hybrid DFT (HSE06) run on Mg₁₂B₂₃C [C2], middle pair finished: D(E) averaged from about 0.4 eV below to about 0.4 eV above EF = 0.167 states/eV per atom